Calculated properties

MnAs₂S₄ in C2/m was studied in r2SCAN+rVV10, where its rigidity modulus equals 12.7 GPa, its E equals 33.3 GPa, its Poisson's coefficient ν equals 0.31, its mass density equals 3.72 g/cm³, its bulk modulus of elasticity equals 23.2 GPa and its universal anisotropy factor AU equals 13.